Simulation summary

Calculations on As₂CuKTi in No. 119 with r²SCANh yield a volume of the conventional unit cell (10 atoms) of 228.9 Å³ and a volume per atom of 22.89 Å³.

With r2SCAN, we obtain for double perovskite Ba2YSbO6 in Fm-3m a unit-cell volume of 600.8 Å³ and a number of formula units Z of 4.

Calculations on Ge₂SSeTe₂ in No. 156 with LDA yield a conventional cell volume of 135.7 Å³ and a number of formula units Z of 1.

With r²SCAN+U, we obtain for F₆NiPd in No. 225 a cell volume of 468.5 Å³ and a number of formula units Z of 4.

With PET-OMat-S (machine-learned potential), we obtain for CoNiSi₂ in No. 4 a conventional cell volume (Z = 2) of 88.68 Å³.

With PBEsol, we obtain for LaLiSe₂ in No. 166 a unit-cell volume (hexagonal axes, 12 atoms) of 298.8 Å³.

With SG4, we obtain for ordered Sn₀.₂₅Si₀.₇₅ in No. 63 a unit cell volume (16 atoms) of 364.5 Å³.

With r²SCAN+rVV10, we obtain for B3 MgS a volume of the unit cell (8 atoms) of 179.4 Å³.

Calculations on AlBaCd in No. 139 with r2SCAN yield a cell volume V (12 atoms) of 376.7 Å³ and a volume per atom of 31.39 Å³.

With HISS, we obtain for CrTl in No. 227 a cell volume (Z = 8) of 359.5 Å³.

With PBEsol, we obtain for Cr₂N₄TiV in No. 47 (remark: doubtful: it relaxed to a cell whose proportions differ from the given one's by over 8%) a unit cell volume (8 atoms) of 69.61 Å³.

Calculations on ordered Ga₀.₂Al₀.₈As₀.₆Sb₀.₄ in No. 160 with MACE-MPA-0 (machine-learned potential) yield a cell volume (hexagonal axes) of 776.4 Å³ and a number of atoms in the cell of 30.

Calculations on As₃GaIn₂ in No. 119 with SCAN yield a unit-cell volume of 315.9 Å³ and a number of atoms in the cell of 12.

Calculations on NbNiPdTa in No. 99 with r2SCAN yield a unit cell volume of 61.68 Å³ and a number of atoms in the cell of 4.

Calculations on KO₅TeV in No. 2 with r2SCAN yield a volume of the unit cell (Z = 4) of 580.5 Å³.

Calculations on PbSe₃Sr₂ in No. 164 with r²SCAN+rVV10 yield a unit cell volume of 180.2 Å³ and a number of atoms in the cell of 6.

With PBEsol, we obtain for CsCl-type CsI a volume of the conventional unit cell of 91.58 Å³ and a number of formula units Z of 1.

Calculations on AlPt₅ in No. 12 with r2SCAN yield a unit cell volume (12 atoms) of 179.9 Å³ and a volume per atom of 14.99 Å³.

Calculations on BeCd₄Se₅ in No. 82 with LDA yield a volume of the conventional unit cell (20 atoms) of 489.2 Å³.

With PBEsol, we obtain for BeHg₃Se₂Te₂ in No. 25 a unit cell volume (Z = 1) of 226.4 Å³.

Calculations on B₂K₂O₆Zr in No. 166 with B3PW91 yield a volume of the unit cell (hexagonal axes, 33 atoms) of 436.0 Å³.

Calculations on As₃Ga₄P in No. 215 with LC-ωPBE yield a volume of the conventional unit cell of 168.2 Å³ and a number of formula units Z of 1.

With r2SCAN, we obtain for Cd₄MgO₅ in No. 187 a volume of the conventional unit cell of 292.4 Å³ and a number of formula units Z of 2.

With PET-OMat-S (machine-learned potential), we obtain for Ag₂InNi₃ in No. 166 a cell volume (hexagonal axes) of 270.4 Å³, a number of formula units Z of 3 and a volume per atom of 15.02 Å³.